{"compound": "CdS4Yb2", "space_group": "Fd-3m", "method": "r2SCANh", "unit cell volume [Å³]": 1367, "number of formula units Z": 8}
{"compound": "C3Ge2Si6Sn", "space_group": "Cm", "method": "MACE-MPA-0 (machine-learned potential)", "unit cell volume [Å³]": 393.7, "number of formula units Z": 2}
{"compound": "Na3CdF6", "space_group": "R3", "method": "BEEF-vdW", "volume of the conventional unit cell (hexagonal axes) [Å³]": 458.1, "number of atoms in the cell": 30}
{"compound": "L21 GaHfNi2", "method": "GGA-PBE", "cell volume (Z = 4) [Å³]": 225.8}
{"compound": "C4Si3Zr", "space_group": "P3m1", "method": "GGA-PBEsol", "cell volume (8 atoms) [Å³]": 93.93, "volume per atom [Å³]": 11.74}
{"compound": "Cl2IKLi2", "space_group": "I-42m", "method": "r²SCAN", "unit cell volume [Å³]": 643.6, "number of formula units Z": 4, "volume per atom [Å³]": 26.82}
{"compound": "Mo2S5SeTi", "space_group": "P3m1", "method": "rVV10", "cell volume (9 atoms) [Å³]": 172.6}
{"compound": "Ag2PbS3", "space_group": "Cmc21", "method": "PET-OMat-S (machine-learned potential)", "conventional cell volume [Å³]": 624.2, "number of atoms in the cell": 24}